Within r²SCAN, KH4C2PO6 in P21 is found to have an E_f of -1.39 eV per atom. Sc5SeS4 in R-3m was studied in GGA-PBEsol, where its bulk modulus B equals 106 GPa. Within HSE, SrScS2 in P4/mmm (remark: doubtful: it includes the strain energy of another functional's geometry) is found to have an energy relative to the ordered R-3m structure of 167.2 meV atom⁻¹. Within GGA-PBEsol, cubic scandium dodecaboride (at 3 GPa) is found to have a DOS within ~0.4 eV of E_F of 0.079 states/eV per atom. Within r²SCAN, Ga2Se2S in Cc is found to have a largest thickness-shear coupling k² of 1.0 %, a thin-film piezo coefficient e31f (max.) of 0.21 C/m2 and a maximum energy harvesting figure of merit of 0.41 GPa. calcium ferrite-type CaAl2O4 was studied in r²SCAN, where its shear modulus of elasticity equals 137 GPa, its tensile modulus equals 337 GPa, its Poisson's coefficient ν equals 0.23, its density equals 3.99 g/cm^3, its bulk modulus under hydrostatic loading equals 205 GPa and its A_U equals 0.07. Experimentally, CaAl2O4 (P21/c) has a density of 2.98 g/cm³. Within r²SCAN, Co2Tm3Si3 in Cmcm is found to have a bulk modulus B of 113 GPa. O on F's site in ZnTiF6 in R-3 was studied in r2SCAN with HSE06 band edges, where its emission FWHM at room temperature for electron capture in charge state 0 equals 0.89 eV. Within r²SCAN, Zr3Sb in I-4 is found to have a net magnetic moment μ of 0.00 μB/atom. AgNi2S4 in P2/m was studied in HSE, where its calculated band-gap energy equals 0.00 eV. Within LDA, L21 AlCo2Mn (+2.4% biaxial strain in the (111) plane) is found to have a net magnetic moment μ of 1.01 μB/atom. In experiments on unstrained AlCo2Mn (Fm-3m), the saturation moment per atom is 1 μB. AuPdRhZr in Pmmm (+1.6% uniaxial strain along [010]) was studied in r²SCAN, where its frequency of the lowest Γ-point optical mode (negative values denote imaginary frequencies) equals 113.5 cm-1. RbCuAuCl6 in P1 was studied in r2SCAN+rVV10 shifted to the HSE06 gap, where its static index of refraction (electronic only) equals 1.95, its electronic dielectric constant equals 3.78, its index of refraction n for 589 nm light equals 2.08, its long-wavelength refractive-index anisotropy equals 0.461, its optical anisotropy Δn (589 nm) equals 0.646 and its E_onset (direct absorption, α = 1/μm) equals 2.66 eV. ZnPSeS2 in C2/m was studied in r2SCAN+rVV10, where its shear modulus of elasticity equals 18.2 GPa, its tensile modulus equals 46.3 GPa, its Poisson's coefficient ν equals 0.27, its density equals 3.78 g/cm^3, its bulk modulus under hydrostatic loading equals 25.8 GPa and its A_U equals 6.6. Within r2SCAN with HSE06 band edges, an Al-on-Sn antisite in Sn2Al2Ca2O9 in Pbcn is found to have an ε(+1/+2) − E_v of 0.69 eV, an E_c − ε(+1/+2) of 4.14 eV, an E_c − ε(0/+1) of 4.08 eV, an ε(-1/0) − E_v of 1.44 eV and an E_c − ε(-1/0) of 3.39 eV. Au2Ga on ZnO(000-1) was studied in r2SCAN with HSE06 band edges (remark: this method failed its lab check), where its Schottky barrier to the conduction band equals -0.10 eV and its Schottky barrier to the valence band equals 2.59 eV. Within r²SCAN, UNi4Pt in F-43m is found to have a density of 14.02 g/cm^3, an E_compound − E_competing phases of -51 meV atom⁻¹, a cohesion energy of 5.36 eV per atom and a DOS(E_F) of 0.65 per eV per atom. Within r²SCAN, Be2BO3F in R-3c (at 600 K) is found to have a cubic force at classical thermal amplitudes (% of harmonic) of 18. Within GGA-PBEsol, Mo3Nb5 in P4/mmm (at 3 GPa) is found to have a volume per atom of 16.4 Å³ per atom. In4PdIrY2 in Amm2 was studied in r²SCAN, where its resistivity–mean free path product along the worst axis equals 19.6 ×10⁻¹⁶ Ω m². Within r²SCAN, Co3B2 in C2/m is found to have an E_f of -0.17 eV per atom. Rb3CePu3S8 in R-3m was studied in r2SCAN+rVV10, where its modulus of the Ce atomic spin moment with SO coupling equals 0.66 Bohr magnetons, its modulus of the Pu atomic spin moment with SO coupling equals 4.41 Bohr magnetons and its total spin mag. moment incl. SO coupling equals 14.54 μB per formula unit. Al2In2Li4Se3S5 in P1 was studied in HSE, where its calculated band-gap energy equals 3.65 eV. Cu4ScY in Immm was studied in r²SCAN, where its interband part of Im ε(ω) at a photon energy of 0.5 eV equals 91, its interband part of Im ε(ω) at a photon energy of 0.75 eV equals 64, its interband part of Im ε(ω) at a photon energy of 1 eV equals 39, its interband part of Im ε(ω) at a photon energy of 1.25 eV equals 28, its interband part of Im ε(ω) at a photon energy of 1.5 eV equals 18 and its interband part of Im ε(ω) at a photon energy of 2 eV equals 7.1. Within r²SCAN, lithium scandium oxide in I41/amd is found to have an E_f of -3.25 eV per atom. Within r²SCAN, Ga2Ti6O in P-3m1 is found to have a volume per atom of 14.7 Å³ per atom. Within r²SCAN, lutetium oxysulphate in C2/c is found to have an average atomic basin volume of lutetium from Bader analysis of 11.9 Å³, an average atomic basin volume of sulfur from Bader analysis of 3.2 Å³ and an average atomic basin volume of oxygen from Bader analysis of 12.3 Å³. Within r2SCAN+U with the gap of HSE06, with independent particles, wolframite-type iron(II) tungstate is found to have a thin-film extinction coefficient (k) at λ = 365 nm of 0.12 and a 365 nm refractive index (RI) of the film of 2.65. Pt2Sr3Ge2 in Immm was studied in r²SCAN, where its average partial charge on strontium by Bader partitioning equals 1.37 e, its average partial charge on platinum by Bader partitioning equals -1.65 e and its average partial charge on germanium by Bader partitioning equals -0.40 e. AlSr2Si2 in C2/m was studied in r²SCAN, where its elastic stiffness constant C46 equals -5.4 GPa. Ca3GeSe4 in Pmm2 was studied in r2SCAN+rVV10, where its energy above the convex hull equals 36 meV atom⁻¹, its cohesion energy equals 4.47 eV per atom and its density equals 4.19 g/cm^3. Ni2Pt5 in I4/mmm (+1.5% uniaxial strain along [110], other dimensions held) was studied in MEAM (force field), where its total energy per atom referenced to zero strain equals 3.280 meV atom⁻¹ and its uniaxial stress (+ tensile, − compressive) equals 4.974 GPa.